ilmenite-type MnSnO3 [R-3, rhombohedral], evaluated at temperature T = 300 K by r²SCAN+U -> lattice thermal conductivity 8.5 W/(m K), isotopically pure lattice thermal conductivity 8.6 W/(m K), lattice thermal conductivity in 100 nm grains 5.0 W/(m K), lattice thermal diffusivity 3.2 mm²/s, isochoric heat capacity 2.69 MJ/(m³ K), heat capacity weighted anharmonic linewidth percent of frequency 1.9
trigonal LaMgAuP2 [P3m1, trigonal], evaluated at temperature T = 300 K by DFT-r2SCAN -> lattice thermal conductivity (a) 2.0 W/(m K), lattice thermal conductivity (b) 2.0 W/(m K), lattice thermal conductivity (c) 1.1 W/(m K)
hexagonal WMo3Te4S4 [P-6m2, hexagonal], evaluated at temperature T = 600 K by r²SCAN+rVV10 (remark: metallic, and in good metals electrons carry most of the heat; the lattice part leaves out scattering by electrons, so may be too high) -> lattice thermal conductivity (a) 25 W/(m K), lattice thermal conductivity (b) 25 W/(m K), lattice thermal conductivity (c) 0.46 W/(m K)
BaCuO2 [Cmcm], at 600 K by DFT-r2SCAN -> lattice thermal conductivity (a) 1.4 W/(m K), lattice thermal conductivity (b) 1.4 W/(m K), lattice thermal conductivity (c) 2.8 W/(m K)
orthorhombic BaZnGeSe4 [Ama2, orthorhombic], evaluated at temperature T = 600 K by r²SCAN+rVV10 -> lattice thermal conductivity (a) 0.72 W/(m K), lattice thermal conductivity (b) 0.85 W/(m K), lattice thermal conductivity (c) 1.4 W/(m K)
orthorhombic InOCl [Pmmn, orthorhombic], evaluated at temperature T = 300 K by r²SCAN+rVV10 -> lattice thermal conductivity (a) 12 W/(m K), lattice thermal conductivity (b) 10 W/(m K), lattice thermal conductivity (c) 0.96 W/(m K)
monoclinic CdSbS2Br [C2/m, monoclinic], evaluated at temperature T = 300 K by r²SCAN+rVV10 -> lattice thermal conductivity (a) 0.76 W/(m K), lattice thermal conductivity (b) 1.7 W/(m K), lattice thermal conductivity (c) 0.69 W/(m K)
La4O4S3 [Amm2], at 600 K by DFT-r2SCAN -> lattice thermal conductivity 2.9 W/(m K), isotopically pure lattice thermal conductivity 2.9 W/(m K), lattice thermal conductivity in 100 nm grains 2.3 W/(m K), lattice thermal diffusivity 1.5 mm²/s, isochoric heat capacity 1.99 MJ/(m³ K), heat capacity weighted anharmonic linewidth percent of frequency 4.1
tetragonal Ba4SnP4 [P4_2/nmc, tetragonal], evaluated at temperature T = 300 K by r²SCAN+rVV10 -> lattice thermal conductivity (a) 1.7 W/(m K), lattice thermal conductivity (b) 1.7 W/(m K), lattice thermal conductivity (c) 1.7 W/(m K)
scheelite-type YAsO4, evaluated at temperature T = 600 K by DFT-r2SCAN -> lattice thermal conductivity (a) 6.4 W/(m K), lattice thermal conductivity (b) 6.4 W/(m K), lattice thermal conductivity (c) 4.5 W/(m K)
monoclinic LiAlAs2O7 [C2, monoclinic], evaluated at temperature T = 600 K by DFT-r2SCAN -> lattice thermal conductivity (a) 2.7 W/(m K), lattice thermal conductivity (b) 2.4 W/(m K), lattice thermal conductivity (c) 3.0 W/(m K)
tetragonal ErVO4 [I4_1/amd, tetragonal], evaluated at temperature T = 600 K by DFT-r2SCAN -> lattice thermal conductivity 4.0 W/(m K), isotopically pure lattice thermal conductivity 4.0 W/(m K), lattice thermal conductivity in 100 nm grains 3.2 W/(m K), lattice thermal diffusivity 1.4 mm²/s, isochoric heat capacity 2.90 MJ/(m³ K), heat capacity weighted anharmonic linewidth percent of frequency 4.5
Ca3Cr3N5 [P-1], at 600 K by DFT-r2SCAN -> lattice thermal conductivity (a) 1.9 W/(m K), lattice thermal conductivity (b) 1.8 W/(m K), lattice thermal conductivity (c) 1.9 W/(m K)
rhombohedral BaCo(PO4)2 [R-3, rhombohedral], evaluated at temperature T = 300 K by r²SCAN+U -> lattice thermal conductivity (a) 6.8 W/(m K), lattice thermal conductivity (b) 6.8 W/(m K), lattice thermal conductivity (c) 3.0 W/(m K)
monoclinic Zn4MnSe5 [Cm, monoclinic], evaluated at temperature T = 300 K by DFT-r2SCAN -> lattice thermal conductivity (a) 12 W/(m K), lattice thermal conductivity (b) 13 W/(m K), lattice thermal conductivity (c) 12 W/(m K)
monoclinic SrMg3Si2 [C2/m, monoclinic], evaluated at temperature T = 300 K by DFT-r2SCAN (remark: metallic, and in good metals electrons carry most of the heat; the lattice part leaves out scattering by electrons, so may be too high) -> lattice thermal conductivity (a) 2.2 W/(m K), lattice thermal conductivity (b) 2.5 W/(m K), lattice thermal conductivity (c) 2.0 W/(m K)
rhombohedral MnPt3Se8 [R-3m, rhombohedral], evaluated at temperature T = 300 K by r²SCAN+rVV10 -> lattice thermal conductivity (a) 35 W/(m K), lattice thermal conductivity (b) 35 W/(m K), lattice thermal conductivity (c) 2.3 W/(m K)
rhombohedral Y3VO6 [R-3, rhombohedral], evaluated at temperature T = 600 K by r²SCAN+U -> lattice thermal conductivity (a) 2.7 W/(m K), lattice thermal conductivity (b) 2.7 W/(m K), lattice thermal conductivity (c) 2.5 W/(m K)
rhombohedral Co3MnO8 [R-3m, rhombohedral], evaluated at temperature T = 600 K by r²SCAN+U+rVV10 -> lattice thermal conductivity (a) 71 W/(m K), lattice thermal conductivity (b) 71 W/(m K), lattice thermal conductivity (c) 2.1 W/(m K)
monoclinic MnH2P2O7 [C2/c, monoclinic], evaluated at temperature T = 600 K by r²SCAN+U -> lattice thermal conductivity 1.7 W/(m K), isotopically pure lattice thermal conductivity 1.7 W/(m K), lattice thermal conductivity in 100 nm grains 1.6 W/(m K), lattice thermal diffusivity 0.56 mm²/s, isochoric heat capacity 3.01 MJ/(m³ K)
trigonal Sc2O2S [P-3m1, trigonal], evaluated at temperature T = 300 K by DFT-r2SCAN -> lattice thermal conductivity (a) 16 W/(m K), lattice thermal conductivity (b) 16 W/(m K), lattice thermal conductivity (c) 11 W/(m K)
monoclinic Co2(OH)3Br [C2/m, monoclinic], evaluated at temperature T = 300 K by r²SCAN+U -> lattice thermal conductivity 4.5 W/(m K), isotopically pure lattice thermal conductivity 4.5 W/(m K), lattice thermal conductivity in 100 nm grains 3.4 W/(m K), lattice thermal diffusivity 1.9 mm²/s, isochoric heat capacity 2.37 MJ/(m³ K)
K2SiP2 [Ibam], at 600 K by r²SCAN+rVV10 -> lattice thermal conductivity (a) 0.89 W/(m K), lattice thermal conductivity (b) 0.80 W/(m K), lattice thermal conductivity (c) 2.4 W/(m K)
tetragonal V2Co2GaSb [I-42d, tetragonal], evaluated at temperature T = 300 K by DFT-r2SCAN -> lattice thermal conductivity 16 W/(m K), isotopically pure lattice thermal conductivity 16 W/(m K), lattice thermal conductivity in 100 nm grains 8.4 W/(m K), lattice thermal diffusivity 6.2 mm²/s, isochoric heat capacity 2.52 MJ/(m³ K), heat capacity weighted anharmonic linewidth percent of frequency 0.59